Formula; Space group; Theory; Remark; Maximum on-site magnetic moment [μB]; Magnetic polarization J [T]; abs(P(EF)) [%]
La3SiSb; Pnma; r²SCAN+rVV10; the magnetic order is undecided; 0.17; 0.07; 9